Calculated properties

hybrid DFT (HSE06) predicts that TaRuN2 (space group P321) has a unit cell volume of 130.7 Å³, a number of atoms in the cell of 12 and a volume per atom of 10.89 Å³.
DFT-PBEsol predicts that B11 ZrAg (space group P4/nmm) has a unit cell volume of 77.50 Å³ and a number of atoms in the cell of 4.
MACE-MPA-0 (machine-learned potential) predicts that W5Fe (space group P4/mmm) has a unit cell volume (6 atoms) of 91.48 Å³ and a volume per atom of 15.25 Å³.
r2SCAN+rVV10 predicts that Bi4GeTe7 (space group P-3m1) has a unit cell volume (12 atoms) of 402.4 Å³.
rev-vdW-DF2 predicts that KCdTl (space group P4/nmm) has a unit cell volume (6 atoms) of 205.9 Å³.
hybrid DFT (HSE06) predicts that Ni4CrSe8 (space group F-43m) (remark: not the ground state; doubtful: the cells may be in different spin or electronic states, so their differences needn't come from the stated change) has a unit cell volume of 1060 Å³ and a number of atoms in the cell of 52.
r2SCAN+rVV10 gives In2UO6 (space group P321) a unit cell volume (Z = 3) of 359.1 Å³.
MACE-MPA-0 (machine-learned potential) gives MnSb (space group P63/mmc) a unit cell volume (Z = 2) of 80.73 Å³.
r2SCAN+rVV10 predicts that Ba(AsF6)2 (space group P1) has a unit cell volume of 211.1 Å³, a number of formula units Z of 1 and a volume per atom of 14.07 Å³.
B3LYP gives L12 TmPt3 a unit cell volume (Z = 1) of 70.24 Å³ and a volume per atom of 17.56 Å³.
DFT-PBEsol predicts that CsBiTe2 (space group R-3m) has a unit cell volume (hexagonal axes) of 476.8 Å³ and a number of formula units Z of 3.
DFT (r2SCAN) predicts that Ag7Ga6Te13 (space group C2) has a unit cell volume of 1597 Å³ and a number of atoms in the cell of 52.